{"formula": "V3SiC", "sg": "No. 63", "xc": "DFT-r2SCAN", "compliance coefficient S11 (0 K) [1/TPa]": 4.32, "compliance coefficient S22 (0 K) [1/TPa]": 5.37, "compliance coefficient S33 (0 K) [1/TPa]": 2.67, "compliance coefficient S12 (0 K) [1/TPa]": -2.40, "compliance coefficient S13 (0 K) [1/TPa]": -0.65, "compliance coefficient S23 (0 K) [1/TPa]": -0.88}
{"formula": "brookite TiO2", "xc": "DFT-r2SCAN", "compliance coefficient S11 (0 K) [1/TPa]": 4.94, "compliance coefficient S22 (0 K) [1/TPa]": 5.31, "compliance coefficient S33 (0 K) [1/TPa]": 4.66, "compliance coefficient S12 (0 K) [1/TPa]": -2.11, "compliance coefficient S13 (0 K) [1/TPa]": -1.27, "compliance coefficient S23 (0 K) [1/TPa]": -1.70}